r2SCAN run on TiMo2C3 (space group R-3m) finished: unit cell volume (hexagonal axes) = 181.8 Å³, number of atoms in the cell = 18
HSE06 run on Zr3Sn3Ta2N2 (space group Fmmm) finished: unit cell volume (40 atoms) = 727.3 Å³, volume per atom = 18.18 Å³